DFT results

InGa3SbAs3 [Amm2, orthorhombic] by HSE06 -> cell volume 412.0 Å³, number of formula units Z 2
Mg2Ni2Al [C2/c, monoclinic] by r2SCAN -> unit cell volume 303.8 Å³, number of atoms in the cell 20, volume per atom 15.19 Å³